{"compound": "monoclinic AmCrSrRaO6", "space_group": "No. 15", "method": "r2SCAN+U", "magnetic moment [μB per formula unit]": 1.0}
{"compound": "tetragonal NpLi4O5", "space_group": "No. 87", "method": "DFT (PBEsol)", "remark": "other calculations of this phase find no net moment", "magnetic moment [μB per formula unit]": 1.0}
{"compound": "Mn3GeC", "space_group": "Pm-3m", "method": "DFT-LDA", "remark": "other calculations of this phase find no net moment", "net moment per formula unit [μB]": 3.27}
{"compound": "tetragonal K4TeO5", "space_group": "No. 79", "method": "r2SCAN meta-GGA", "net magnetic moment [μB per formula unit]": 0.00}
{"compound": "orthorhombic OsRuReB6", "space_group": "No. 38", "method": "r2SCAN meta-GGA", "net magnetic moment [μB/formula unit]": 0.00}
{"compound": "triclinic Cd11Hg5P32", "space_group": "No. 1", "method": "r2SCANh", "total magnetic moment [μB per formula unit]": 0.00}
{"compound": "cubic WSI", "space_group": "No. 216", "method": "r2SCAN+rVV10", "magnetic moment [μB/formula unit]": 0.00}
{"compound": "tetragonal MnVH4", "space_group": "No. 123", "method": "r2SCAN meta-GGA", "magnetic moment per formula unit [μB]": 0.00}
{"compound": "monoclinic NiCoMn2P2", "space_group": "No. 11", "method": "DFT (PBEsol)", "remark": "another spin order may be lower", "magnetic moment [μB per formula unit]": 5.07}
{"compound": "GdAl", "space_group": "Pbcm", "method": "r2SCAN meta-GGA", "remark": "the magnetic order is undecided", "net moment per formula unit [μB]": 7.7}
{"compound": "monoclinic Ir5Mn", "space_group": "No. 10", "method": "AM05", "remark": "other calculations of this phase find no net moment", "total magnetic moment [μB/formula unit]": 1.9}
{"compound": "tetragonal Ir2CoMn", "space_group": "No. 123", "method": "r2SCAN meta-GGA", "magnetic moment per formula unit [μB]": 1.34}
{"compound": "ζ-Nb4C3", "method": "r2SCAN+rVV10", "total magnetic moment [μB per formula unit]": 0.00}
{"compound": "tetragonal In3Mn2", "space_group": "No. 83", "method": "HSE06 hybrid DFT", "remark": "not the ground state", "net magnetic moment [μB per formula unit]": 8.61}
{"compound": "rhombohedral InLaO2", "space_group": "No. 166", "method": "r2SCAN meta-GGA", "net moment [μB/formula unit]": 0.00}
{"compound": "tetragonal Os4EuSrP4", "space_group": "No. 123", "method": "r2SCAN meta-GGA", "total spin moment per formula unit [μB]": 6.86}
{"compound": "orthorhombic CuC8", "space_group": "No. 47", "method": "r2SCAN+rVV10", "total magnetic moment [μB/formula unit]": 0.00}
{"compound": "cubic Co4GdMg", "space_group": "No. 216", "method": "WC", "remark": "not the ground state", "magnetic moment per formula unit [μB]": 11.24}
{"compound": "chalcopyrite lithium indium disulfide", "space_group": "No. 122", "method": "r2SCAN+rVV10", "magnetic moment per formula unit [μB]": 0.00}
{"compound": "trigonal VCrAs2", "space_group": "No. 164", "method": "DFT (PBE)", "remark": "another spin order may be lower", "net magnetic moment [μB per formula unit]": 3.23}
{"compound": "CoFeS3", "space_group": "Cmc21", "method": "r2SCAN meta-GGA", "total spin moment [μB per formula unit]": 0.00}
{"compound": "inverse perovskite InTi3N", "method": "DFT (PBE)", "magnetic moment per formula unit [μB]": 0.00}
{"compound": "YF3", "space_group": "Pmmn", "method": "r2SCAN meta-GGA", "net magnetic moment [μB per formula unit]": 0.00}
{"compound": "monoclinic bismuth vanadium tetraoxide", "space_group": "No. 11", "method": "r2SCAN meta-GGA", "net magnetic moment [μB per formula unit]": 0.00}
{"compound": "CdNi5", "space_group": "Cmmm", "method": "r2SCAN meta-GGA", "remark": "another spin order may be lower", "net moment [μB/formula unit]": 2.85}
{"compound": "monoclinic Bi2PdRhBa", "space_group": "No. 11", "method": "r2SCAN+rVV10", "total magnetic moment [μB/formula unit]": 0.00}
{"compound": "hexagonal Sn2CuTi6", "space_group": "No. 189", "method": "r2SCAN meta-GGA", "magnetic moment per formula unit [μB]": 0.00}
{"compound": "SrLu3GaSiO9", "space_group": "P21/c", "method": "r2SCAN meta-GGA", "magnetic moment per formula unit [μB]": 0.00}
{"compound": "rhombohedral MnNi3Na3O8", "space_group": "No. 166", "method": "PBE+U", "remark": "another spin order may be lower", "total spin moment [μB/formula unit]": 6.0}
{"compound": "rhombohedral Cd4CuRbAs2", "space_group": "No. 166", "method": "DFT (PBE)", "magnetic moment [μB/formula unit]": 0.00}
{"compound": "TiV2B2C", "space_group": "Cmmm", "method": "DFT (PBE)", "magnetic moment per formula unit [μB]": 0.00}
{"compound": "hexagonal VTa4As4P", "space_group": "No. 194", "method": "r2SCAN meta-GGA", "net magnetic moment [μB/formula unit]": 0.00}